Simulation summary

Calculations on YHfZr2P4 [P2/m] with r2SCAN meta-GGA yield a C46 of 39.6 GPa.
With r2SCAN+rVV10 and PBEsol+U, we obtain for BaFe₂Se₃ [Pmc2₁, no. 26] a C11 of 87.5 GPa, a C12 of 34.2 GPa, a C13 of 27.8 GPa, a C22 of 61.8 GPa, a C23 of 26.3 GPa and a C33 of 49.5 GPa.
With r2SCAN+rVV10, we obtain for C₉H₁₃EuN₄O₉ [P1̄, no. 2] a C44 of 24.9 GPa, a C55 of 19.2 GPa, a C66 of 22.6 GPa, a C14 of 2.5 GPa, a C15 of 7.0 GPa and a C16 of 4.4 GPa.
Calculations on MnFe₂Zn₆ [C2/m, no. 12] with r2SCAN meta-GGA yield a C46 of -25.2 GPa.
Calculations on Sc4SiCBi [Cmcm] with r2SCAN meta-GGA yield a C44 of 32.6 GPa, a C55 of 83.2 GPa and a C66 of 31.7 GPa.
Calculations on GeIrS3 [P21/m] with r2SCAN+rVV10 yield a C11 of 158 GPa, a C12 of 43.5 GPa, a C13 of 15.9 GPa, a C22 of 174 GPa, a C23 of 19.5 GPa and a C33 of 50.5 GPa.
With r2SCAN+U, we obtain for orthorhombic GdMn₂O₅ a C11 of 206 GPa, a C12 of 110 GPa, a C13 of 119 GPa, a C22 of 362 GPa, a C23 of 119 GPa and a C33 of 350 GPa.
Calculations on Bi₁₂NbO₂₀ [I23, no. 197] with r2SCAN meta-GGA yield a C11 of 108 GPa, a C12 of 27.1 GPa and a C44 of 24.3 GPa.
With r2SCAN meta-GGA, we obtain for BaV₂SiO₈ [C2/m, no. 12] a C11 of 83.8 GPa, a C12 of 53.0 GPa, a C13 of 32.5 GPa, a C22 of 207 GPa, a C23 of 54.0 GPa and a C33 of 121 GPa.
With r2SCAN+U, we obtain for BaMn(AsO₄)₂ [C2/m, no. 12] a C44 of 43.3 GPa, a C55 of 42.6 GPa, a C66 of 45.7 GPa, a C15 of -17.9 GPa, a C25 of -15.8 GPa and a C35 of -18.6 GPa.
With r2SCAN+rVV10, we obtain for Li₃(TeO₃)(OH) [P2₁/m, no. 11] a C11 of 97.8 GPa, a C12 of 39.6 GPa, a C13 of 9.6 GPa, a C22 of 94.6 GPa, a C23 of 16.6 GPa and a C33 of 38.8 GPa.
Calculations on CaZrN₂ [R3̄m, no. 166] with r2SCAN meta-GGA yield a C11 of 381 GPa, a C12 of 89.1 GPa, a C13 of 72.2 GPa, a C33 of 350 GPa, a C44 of 117 GPa and a C14 of 1.6 GPa.